Calculated properties

Task: estimate the EAM (force field) result for rhombohedral AgTi4 [R-3m].
Answer: K0 97 GPa

Q: What does r²SCAN give for LaPtGe [P-6m2]?
A: The Fermi-level DOS projected onto La 5d orbitals (per eV per La atom) is 0.66, the Fermi-level DOS projected onto La 4f orbitals (per eV per La atom) is 0.12, the Fermi-level DOS projected onto Pt 5d orbitals (per eV per Pt atom) is 0.37, the Fermi-level DOS projected onto Ge 4s orbitals (per eV per Ge atom) is 0.025 and the Fermi-level DOS projected onto Ge 4p orbitals (per eV per Ge atom) is 0.91.

Task: estimate the r²SCAN result for orthorhombic Pt2Ta3Ti3 [Pmm2].
Answer: K0 207 GPa

Q: What does r2SCAN+rVV10 give for cubic AgAmCs2I6 [Fm-3m]?
A: The net magnetic moment μ is 0.60 Bohr magnetons per atom.

Task: estimate the r2SCAN+SOC result for tetragonal CoNi2Rh [I-4m2].
Answer: κ (magnetic hardness) 0.60, upper bound on (BH)_max 257 kJ/m³ and spin magnetization μ₀M 1.14 T

Task: estimate the r2SCAN with HSE06 band edges result for a S-on-O antisite in Ruddlesden–Popper Nd2O5S2Ti2 (site 2a at 0 0 0) (remark: further charges may be stable; 4f levels left out).
Answer: trap depth Ec − Et (2+/0) 1.91 eV

Task: estimate the r2SCAN with HSE06 band edges result for substitutional La on the Ba site in monoclinic Ba2O5Y2 [C2/m] (remark: further charges may be stable).
Answer: trap level Et − Ev (+/0) 4.32 eV and trap depth Ec − Et (+/0) 0.03 eV

Task: estimate the PBEsol, from the optical spectrum result for rhombohedral Al14GeTa2Zn3 [R-3m] (wavelength: 633, thickness: 10).
Answer: free-carrier plasma energy 4.40 eV

Q: What does LAK give for tetragonal FeRhTi4 [P4/mmm] (-1% uniaxial strain along [110])?
A: The computed energy gap is 0.00 eV.

Task: estimate the MACE-MPA-0 (machine-learned potential) result for tetragonal BrCa2Sb [P4/mmm].
Answer: lowest optical phonon frequency at Γ (imaginary shown as negative) 57.97 cm⁻¹

Q: What does GGA-PBEsol give for orthorhombic NbSi2Ti3 [Fmm2]?
A: The DOS within ~0.4 eV of EF is 0.602 states/eV per atom and the mixing energy relative to Ti2Si and Nb2Si in the I4/mcm structure is -22.95 meV per atom.

Q: What does r2SCAN+rVV10 give for NbO2Cl [Pnma]?
A: The shortest Nb–O distance is 1.80 angstrom and the shortest Nb–Cl distance is 2.62 angstrom.